Simulation summary

At the r²SCAN level, Ba$_{3}$Sr$_{2}$CaPd$_{3}$Ag$_{3}$ (C2, #5) shows a unit-cell volume of 733.1 Å³ and a number of atoms in the cell of 24.
According to SevenNet-l3i5 (machine-learned potential), Mg4Pd6SbAs (C2/m) has a unit-cell volume of 396.8 Å³ and a number of formula units Z of 2.
At the HSE level, zinc-blende GaN (F-43m) shows a unit-cell volume (8 atoms) of 90.94 Å³.
At the PET-OMat-S+D3(BJ) (machine-learned potential) level, LuF$_{3}$ (P$\bar{3}$m1, #164) shows a unit-cell volume (Z = 1) of 54.47 Å³.
According to r²SCAN, ScZr2Pt2 (I4/mmm) has a unit-cell volume of 190.3 Å³ and a number of formula units Z of 2.
According to r²SCAN, Y6ScAlN8 (R-3m) has a unit-cell volume (hexagonal axes) of 646.0 Å³ and a number of formula units Z of 3.
At the r²SCAN+rVV10 level, MgNb$_{2}$N (P6$_{3}$/mmc, #194) shows a unit-cell volume (Z = 2) of 123.3 Å³.
According to GGA-PBEsol, Ba$_{2}$SrCoSe$_{6}$ (Fm$\bar{3}$m, #225) has a unit-cell volume (Z = 4) of 1089 Å³ and a volume per atom of 27.22 Å³.
According to r²SCAN, Fr$_{3}$RhF$_{6}$ (Fm$\bar{3}$m, #225) has a unit-cell volume of 900.8 Å³ and a number of formula units Z of 4.
At the r²SCAN level, BaGaSnH (P3m1, #156) shows a unit-cell volume (4 atoms) of 97.04 Å³.
At the r²SCAN level, ω-Nb (P6/mmm, #191) shows a unit-cell volume (3 atoms) of 55.14 Å³.
According to r²SCAN, Co3PtSi4 (R3) has a unit-cell volume (hexagonal axes) of 275.3 Å³ and a number of atoms in the cell of 24.
At the PBE+U level, Gd$_{3}$MnFeC$_{6}$ (P6$_{3}$/m, #176) shows a unit-cell volume (22 atoms) of 288.6 Å³.
According to GGA-PBEsol, Y$_{3}$RuSn$_{3}$Ge$_{2}$ (P$\bar{6}$2m, #189) has a unit-cell volume of 196.0 Å³ and a number of formula units Z of 1.
At the r²SCAN level, ScTi (Pbcm, #57) shows a unit-cell volume (8 atoms) of 171.8 Å³.
At the r²SCAN level, B3NO6 (C2) shows a unit-cell volume (80 atoms) of 1433 Å³.
At the GGA-PBEsol level, Sc2InYN4 (P2/m) shows a unit-cell volume (8 atoms) of 98.59 Å³.
According to HISS, Pb5Si3 (Amm2) has a unit-cell volume (Z = 2) of 503.7 Å³.
According to r²SCAN+rVV10, AlGeS$_{3}$ (R$\bar{3}$, #148) has a unit-cell volume (hexagonal axes, 30 atoms) of 594.3 Å³.
According to BEEF-vdW, CrB-type SrSi (Cmcm, #63) has a unit-cell volume of 221.7 Å³ and a number of atoms in the cell of 8.
At the GGA-PBEsol level, NbTa2CN2 (P-6m2) shows a unit-cell volume (Z = 1) of 64.99 Å³.
At the r²SCAN+rVV10 level, MnCr$_{2}$Se$_{4}$ (C2/m, #12) shows a unit-cell volume (14 atoms) of 278.0 Å³.
According to MACE-MPA-0 (machine-learned potential), TaMoZnPt (Pmmm, #47) has a unit-cell volume of 61.92 Å³, a number of atoms in the cell of 4 and a volume per atom of 15.48 Å³.
At the SCAN level, Ga3PSb2 (Imm2) shows a unit-cell volume of 306.6 Å³ and a number of formula units Z of 2.
At the r²SCAN level, Ta$_{3}$GeN (Cmcm, #63) shows a unit-cell volume (20 atoms) of 285.2 Å³ and a volume per atom of 14.26 Å³.
According to optB88-vdW, tetragonal Ru$_{2}$Ge$_{3}$ has a unit-cell volume (20 atoms) of 313.8 Å³.
At the SevenNet-l3i5 (machine-learned potential) level, InGaS3 (R32) shows a unit-cell volume (hexagonal axes, Z = 6) of 628.4 Å³.
According to DFT-LDA, MgZr3P (Pm-3m) has a unit-cell volume (5 atoms) of 113.0 Å³ and a volume per atom of 22.59 Å³.
At the GGA-PBEsol level, CoNiCu (C2) shows a unit-cell volume (Z = 4) of 128.3 Å³.
At the r²SCAN level, BaTi$_{2}$PdAs$_{4}$ (Pbcm, #57) shows a unit-cell volume (Z = 8) of 1409 Å³.
At the SevenNet-0 (machine-learned potential) level, ScInAl2O6 (R3) shows a unit-cell volume (hexagonal axes) of 309.5 Å³, a number of atoms in the cell of 30 and a volume per atom of 10.32 Å³.
According to LAK, BiTaO$_{4}$ (I4$_{1}$/amd, #141) has a unit-cell volume (24 atoms) of 385.9 Å³ and a volume per atom of 16.08 Å³.